First-principles data

* orthorhombic Ca₂Ga₂O₅ (Ima2): DFT-r2SCAN refractive index na (E ∥ a) 1.918, nb 1.896, refractive index nc (E ∥ c) 1.892
* triclinic ZnIn₂Te₃Se (P1): DFT-r2SCAN refractive index n for polarisation along θ = 50° from z, φ = −134° from x 2.817, refractive index n for polarisation along θ = 43° from z, φ = 19° from x 2.914, refractive index n for polarisation along θ = 76° from z, φ = 124° from x 2.936
* monoclinic SrCuGaF₆ (C2): DFT-r2SCAN refractive index n for polarisation along θ = 30° from z, φ = 0° from x 1.497, refractive index n for polarisation along θ = 60° from z, φ = 180° from x 1.529, nb 1.554
* Ag4ZrSe4 (I-42m): r2SCAN and r2SCAN+rVV10 refractive index for light polarized perpendicular to the c axis 2.650, refractive index nc (E ∥ c) 2.606
* monoclinic Ca₂Al₂SiO₇ (P2₁): DFT-r2SCAN refractive index n for polarisation along θ = 88° from z, φ = 180° from x 1.675, refractive index n for polarisation along θ = 2° from z, φ = 0° from x 1.684, nb 1.685; vs lab value: Ca2Al2SiO7 (gehlenite, P-421m): refractive index = 1.669 (single crystal, at 589 nm, in the basal plane, 298 K)
* PbBAsO5 (P31): DFT-r2SCAN refractive index for light polarized perpendicular to the c axis 1.907, refractive index nc (E ∥ c) 1.956
* orthorhombic CdBeSe₂ (Pmn2₁): DFT-r2SCAN refractive index na (E ∥ a) 2.430, nb 2.544, refractive index nc (E ∥ c) 2.463
* tetragonal CuAlGeS₄ (I4̄): DFT-r2SCAN refractive index for light polarized perpendicular to the c axis 2.587, refractive index nc (E ∥ c) 2.491
* trigonal ZnO (P3m1): DFT-r2SCAN refractive index for light polarized perpendicular to the c axis 2.109, refractive index nc (E ∥ c) 2.114; vs lab value: ZnO (wurtzite, P63mc): refractive index = 2.02 (single crystal, at 589 nm, along c, 298 K); ZnO (zincite, P63mc): refractive index = 2.008 (at 589 nm, in the basal plane)